[r2SCAN] cubic CoIn [No. 221]: unit cell volume = 30.03 Å³, number of formula units Z = 1, volume per atom = 15.02 Å³
[PBEsol] Pt3Cu2 [R-3m]: unit cell volume (hexagonal axes, 15 atoms) = 206.5 Å³
[PET-MAD-S 1.6 (machine-learned potential)] trigonal Cd₃SSe₂ [No. 164]: conventional cell volume (Z = 1) = 131.9 Å³
[r2SCAN+rVV10] tetragonal InSi₂Sb [No. 92]: cell volume V = 427.0 Å³, number of atoms in the cell = 16